RhCu₃Al₆ in P3m1, trigonal, (112̄0) surface plane, 4.1-Å-thick slab by HSE06 -> density of states within about 0.2 eV of the Fermi level 0.367 states/eV per atom